Simulation summary

r2SCAN shifted to the HSE06 gap gives Cu4 Rb2 S9 Y4 (C2/m) a refractive index at 589 nm in a direction 18° from the a axis of 2.58, a refractive index along the b axis at 589 nm of 2.62 and a refractive index (589 nm, 37° from c) of 2.74.
r2SCAN meta-GGA gives Ag1 S2 Sc4 (Cmcm) a 11 component of the elastic stiffness tensor in Voigt notation of 148 GPa, a 12 component of the elastic stiffness tensor in Voigt notation of 77.5 GPa, a 13 component of the elastic stiffness tensor in Voigt notation of 46.1 GPa, a 22 component of the elastic stiffness tensor in Voigt notation of 134 GPa, a 23 component of the elastic stiffness tensor in Voigt notation of 59.6 GPa and a 33 component of the elastic stiffness tensor in Voigt notation of 163 GPa.